DFT results

Compound & Space group & Theory & Result \\
\hline
K2S2O8 & P-1 & r2SCAN meta-GGA & first-neighbor distance r(S–O) 1.44 Å; O–O nearest-neighbor distance 1.49 Å; first-neighbor distance r(K–O) 2.74 Å \\
MgNaCsTe2 & C2/m & HSE06 hybrid DFT & theoretical energy band gap 2.85 eV \\